{"compound": "Fe4N(110) [Pm-3m] contact to Te(10-10) [P3_121]", "method": "r2SCAN+rVV10 with HSE06 band edges", "remark": "this method failed a lab check: a barrier's change between two metals on one substrate", "n-type Schottky barrier [eV]": 0.43, "p-type Schottky barrier [eV]": -0.02}